DFT results

1. Co2CaO4 [Pm]: r2SCAN+rVV10 shear modulus G 86 GPa, elastic modulus 219 GPa